DFT results

NiHf15O32 in P1; DFT (r2SCAN); magnetic moment per formula unit 0.00 μB
Th2SnO2 in I4/mmm; DFT (r2SCAN); magnetic moment per formula unit 0.00 μB
CoCu in P-6m2; DFT (r2SCAN); magnetic moment per formula unit 1.74 μB
Nb2ON2F in Cmmm; DFT-PBEsol; magnetic moment per formula unit 0.00 μB